Calculated properties

Calculations on n-type conduction in ordered InAs₀.₂₅P₀.₇₅ (Amm2) with HSE06 + SOC yield a peak τ-scaled power factor σS²/τ at 300 K of 1.0 ×10¹⁰ W/(m K² s), a peak τ-scaled power factor σS²/τ at 600 K of 2.8 ×10¹⁰ W/(m K² s) and a peak τ-scaled power factor σS²/τ at 900 K of 5.1 ×10¹⁰ W/(m K² s).
With r2SCAN+rVV10, we obtain for C₂H₅CuO₄P (P2₁/c) a bulk modulus B of 23 GPa.
Calculations on La₄CuGe₈ (Pmm2) with r2SCAN yield an occupation n_4s per Ge atom of 1.4, an occupied Ge 4s band centre relative to EF of -8.05 eV, an occupation n_4p per Ge atom of 2.7 and an occupied Ge 4p band centre relative to EF of -2.38 eV.
With r2SCAN with HSE06 band edges, we obtain for Snᵢ in MgSnN₂ (magnesium tin nitride) (I4̄2d) (remark: further charges may be stable) a (+1/+2) level relative to the valence band maximum of 2.07 eV and a (+1/+2) level's depth below the conduction band minimum of 0.11 eV.
With SevenNet-l3i5+D3(BJ) (machine-learned potential), we obtain for C2H3AgClN (P21/m) (at 3 GPa) a mean atomic volume of 11.5 Å³ per atom.
Calculations on Heusler Ni2MnSn (Fm-3m) with AM05 yield a μ_spin(Ni) of 0.24 μB and a μ_spin(Mn) of 3.41 μB.
Calculations on Ga₂TaPO₈ (Cmmm) (at 6 gigapascals) with r2SCAN yield a me* of 0.88 m₀.
With r2SCAN+U, we obtain for BaMn₃(P₂O₇)₂ (P2₁/c) a G-modulus of 41.5 GPa, a Young's modulus E of 107 GPa, a Poisson's ratio σ of 0.29, a mass density of 3.85 g/cc, a bulk modulus (K) of 83.0 GPa and a universal anisotropy of 0.23.